HSE06 predicts that ThGeTe4 (Cmc21) has a calculated least direct gap of 1.25 eV.